First-principles data

## CaLaY₂Bi₄ [#10]
r²SCAN+rVV10 results
reflectance at a wavelength of 450 nm: 32 %
reflectance at a wavelength of 550 nm: 34 %
reflectance at a wavelength of 633 nm: 33 %
reflectance at a wavelength of 650 nm: 33 %

## Y3RhIr2ZnSn2 [Amm2]
r2SCAN results
reflectance at a wavelength of 450 nm: 50 %
reflectance at a wavelength of 550 nm: 45 %
reflectance at a wavelength of 633 nm: 47 %
reflectance at a wavelength of 650 nm: 48 %

## YAg₂Sn₂ [#139]
r2SCAN results
reflectance at a wavelength of 450 nm: 45 %
reflectance at a wavelength of 550 nm: 50 %
reflectance at a wavelength of 633 nm: 53 %
reflectance at a wavelength of 650 nm: 53 %

## Ni₃PdSe₈ [#12]
r²SCAN+rVV10 results
reflectance at a wavelength of 450 nm: 52 %
reflectance at a wavelength of 550 nm: 54 %
reflectance at a wavelength of 633 nm: 54 %
reflectance at a wavelength of 650 nm: 54 %

## Ba₂MgSn₇ [#115]
r2SCAN results
reflectance at a wavelength of 450 nm: 60 %
reflectance at a wavelength of 550 nm: 62 %
reflectance at a wavelength of 633 nm: 61 %
reflectance at a wavelength of 650 nm: 61 %

## ScPd₆Bi [#123]
r2SCAN results
reflectance at a wavelength of 450 nm: 61 %
reflectance at a wavelength of 550 nm: 59 %
reflectance at a wavelength of 633 nm: 57 %
reflectance at a wavelength of 650 nm: 57 %

## TiTaNbMo [#44]
r2SCAN results
reflectance at a wavelength of 450 nm: 53 %
reflectance at a wavelength of 550 nm: 53 %
reflectance at a wavelength of 633 nm: 58 %
reflectance at a wavelength of 650 nm: 59 %

## Hf4Zn2In5 [P2/m]
r2SCAN results
reflectance at a wavelength of 450 nm: 52 %
reflectance at a wavelength of 550 nm: 54 %
reflectance at a wavelength of 633 nm: 54 %
reflectance at a wavelength of 650 nm: 54 %

## Sr₂NiCu₃Sb₄ [#115]
r2SCAN results
reflectance at a wavelength of 450 nm: 45 %
reflectance at a wavelength of 550 nm: 40 %
reflectance at a wavelength of 633 nm: 35 %
reflectance at a wavelength of 650 nm: 39 %

## Ba2IrPdGe [P4/nmm]
r2SCAN results
reflectance at a wavelength of 450 nm: 34 %
reflectance at a wavelength of 550 nm: 40 %
reflectance at a wavelength of 633 nm: 42 %
reflectance at a wavelength of 650 nm: 42 %

## CoPd₈ [#139]
r2SCAN results
reflectance at a wavelength of 450 nm: 67 %
reflectance at a wavelength of 550 nm: 70 %
reflectance at a wavelength of 633 nm: 72 %
reflectance at a wavelength of 650 nm: 72 %

## La₂MgFeC [#123]
r2SCAN results
reflectance at a wavelength of 450 nm: 54 %
reflectance at a wavelength of 550 nm: 52 %
reflectance at a wavelength of 633 nm: 53 %
reflectance at a wavelength of 650 nm: 54 %

## Y₃CoGa₅ [#189]
r2SCAN results
reflectance at a wavelength of 450 nm: 50 %
reflectance at a wavelength of 550 nm: 51 %
reflectance at a wavelength of 633 nm: 56 %
reflectance at a wavelength of 650 nm: 55 %

## Y₂Pd₄CuAs₃ [#115]
r2SCAN results
reflectance at a wavelength of 450 nm: 44 %
reflectance at a wavelength of 550 nm: 47 %
reflectance at a wavelength of 633 nm: 51 %
reflectance at a wavelength of 650 nm: 51 %

## LaYIrGe₂ [#12]
r2SCAN results
reflectance at a wavelength of 450 nm: 41 %
reflectance at a wavelength of 550 nm: 43 %
reflectance at a wavelength of 633 nm: 46 %
reflectance at a wavelength of 650 nm: 45 %

## Zr₃Ga [#221]
r2SCAN results
reflectance at a wavelength of 450 nm: 59 %
reflectance at a wavelength of 550 nm: 56 %
reflectance at a wavelength of 633 nm: 55 %
reflectance at a wavelength of 650 nm: 56 %